[r²SCAN] EuZrSe3 [Pnma]: electrons per atom (filled shells, Eu 5d) = 1.4, electrons per atom (filled shells, Eu 4f) = 6.9, band centre from the Fermi level (filled shells, Eu 4f) = -0.17 eV, electrons per atom (filled shells, Zr 4d) = 2.6, electrons per atom (filled shells, Se 4p) = 4.6, band centre from the Fermi level (filled shells, Se 4p) = -3.30 eV
[HSE06] Ca4GeTe5 [I4]: calculated band gap = 2.5 eV
[r²SCAN] Zr5Zn2Sb [I4/mcm]: electrons per atom (filled shells, Sb 5p) = 3.7, band centre from the Fermi level (filled shells, Sb 5p) = -3.74 eV
[r2SCAN+rVV10 with HSE06 band edges] Cu6NbVTe8 [P-42m], Nb vacancy, in the growth that favours it most (remark: further charges may be stable): formation energy with Fermi level in mid gap = 1.62 eV